Simulation summary

r²SCAN+rVV10 predicts that Ag3AuTe2 in No. 72 has an interband contribution to ε2 at 3 eV of 15 and an interband contribution to ε2 at 5 eV of 6.3.

DFT-r2SCAN predicts that Cu10HfSr in No. 47 has an interband contribution to ε2 at 3 eV of 8.5 and an interband contribution to ε2 at 5 eV of 6.1.

DFT-r2SCAN predicts that Ca2Pt3Sr2 in No. 166 has an interband contribution to ε2 at 0.5 eV of 48, an interband contribution to ε2 at 0.75 eV of 45, an interband contribution to ε2 at 1 eV of 28, an interband contribution to ε2 at 1.25 eV of 16, an interband contribution to ε2 at 1.5 eV of 13 and an interband contribution to ε2 at 2 eV of 16.

DFT-r2SCAN predicts that IrNi2Zn3Zr3 in No. 189 has an interband contribution to ε2 at 0.5 eV of 112, an interband contribution to ε2 at 0.75 eV of 46, an interband contribution to ε2 at 1 eV of 37, an interband contribution to ε2 at 1.25 eV of 23, an interband contribution to ε2 at 1.5 eV of 14 and an interband contribution to ε2 at 2 eV of 19.

DFT-r2SCAN gives SrIrAl2 in R3m an interband contribution to ε2 at 3 eV of 5.4 and an interband contribution to ε2 at 5 eV of 5.3.

DFT-r2SCAN predicts that BiPd8Sn2 in No. 71 has an interband contribution to ε2 at 3 eV of 8.9 and an interband contribution to ε2 at 5 eV of 6.4.

DFT-r2SCAN predicts that CaCrP2Ru in No. 119 has an interband contribution to ε2 at 0.5 eV of 14, an interband contribution to ε2 at 0.75 eV of 25, an interband contribution to ε2 at 1 eV of 19, an interband contribution to ε2 at 1.25 eV of 13, an interband contribution to ε2 at 1.5 eV of 17 and an interband contribution to ε2 at 2 eV of 16.

DFT-r2SCAN gives InPt2S3 in No. 164 an interband contribution to ε2 at 0.5 eV of 46, an interband contribution to ε2 at 0.75 eV of 44, an interband contribution to ε2 at 1 eV of 29, an interband contribution to ε2 at 1.25 eV of 17, an interband contribution to ε2 at 1.5 eV of 12 and an interband contribution to ε2 at 2 eV of 8.1.